Task: estimate the PBEsol0 result for CrNaSe<sub>2</sub> (R-3m).
Answer: total magnetic moment 3.0 μB/formula unit